orthorhombic Ti₂TaMoGe₂ (Pmc2₁) | PET-OMat-S (machine-learned potential) | cell volume: 198.0 Å³ | number of atoms in the cell: 12 | volume per atom: 16.50 Å³
trigonal PdHgS₂ (P3m1) | GGA-PBEsol | unit cell volume: 79.46 Å³ | number of formula units Z: 1
cubic Fe₈Co₃Si₅ (Pm3̄m) | GGA-PBE | unit-cell volume (Z = 1): 171.7 Å³
monoclinic Zn₂Sc₂S₅ (Cc) | r2SCAN+rVV10 | volume of the unit cell: 2942 Å³ | number of formula units Z: 16
CaFeO3 (Pnma) | r2SCAN+U | volume of the unit cell: 214.2 Å³ | number of formula units Z: 4
monoclinic TaVO₅ (Pm) | GGA-PBE | cell volume V (7 atoms): 90.42 Å³
LaScGa2 (Fm-3m) | GGA-PBEsol | cell volume V (Z = 4): 351.4 Å³ | volume per atom: 21.96 Å³
UPt2Cd2 (I4/mmm) | r²SCAN | unit-cell volume: 197.0 Å³ | number of formula units Z: 2
rhombohedral NaFeF₆ (R3̄) | MS1 | volume of the conventional unit cell (hexagonal axes, 24 atoms): 299.4 Å³
triclinic W₃C₁₅As₂O₁₅ (P1̄) | r2SCAN+rVV10 | unit cell volume: 1129 Å³ | number of formula units Z: 2 | volume per atom: 16.13 Å³
La4Ag2MgGa (R-3m) | PET-OMat-S (machine-learned potential) | volume of the unit cell (hexagonal axes, 24 atoms): 687.7 Å³
trigonal In₅AlN₆ (P31m) | GFN1-xTB (tight binding) | cell volume: 197.7 Å³ | number of formula units Z: 1 | volume per atom: 16.48 Å³